Simulation summary

Within HSE06+BSE, ordered Si₀.₅Ge₀.₅O₂ (No. 109) is found to have a refractive index at 589 nm with excitons of 1.862.

SrAgRhH₆ (No. 216) was studied in HSE06+BSE, where its refractive index at 589 nm with excitons equals 2.400.

beta-Si3N4 (P63/m) (-1.5% uniaxial strain along [11-20]) was studied in HSE06+BSE, where its refractive index at 589 nm with excitons equals 2.142. Experimentally, unstrained Si3N4 (β, P63/m) has a refractive index of 2.02 (single crystal, at 589 nm, in the basal plane, immersion).

Within HSE06+BSE, ordered Sn₀.₅Si₀.₅O₂ (No. 65) (+2% (010) biaxial strain) is found to have a refractive index at 589 nm with excitons of 2.004.

Zn₄AsPN₆ (No. 8) (+2% (010) biaxial strain) was studied in HSE06+BSE, where its refractive index at 589 nm with excitons equals 2.428.

Mg₂NH (No. 166) was studied in HSE06+BSE, where its refractive index at 589 nm with excitons equals 2.314.

4H-SiC (P63mc) (-2.4% biaxial strain in the (0001) plane) was studied in HSE06+BSE, where its refractive index at 589 nm with excitons equals 2.627. Experimentally, unstrained SiC (4H, P63mc) has a refractive index of 2.7 (298 K).